Computed values

[r2SCAN] TaC in P6_3/mmc: density = 14.45 g/cm³, cohesive energy = 8.36 eV/atom, states at Fermi level = 0.298 per eV per atom [experimental value: TaC (Fm-3m): cohesive energy = 391 kcal/mol, or 8.48 eV per atom; TaC (NaCl type, Fm-3m): density = 14.65 g/cm³ (X-ray)]
[PBEsol] TaSiGe2 in R-3m: volume = 16.8 Å³ per atom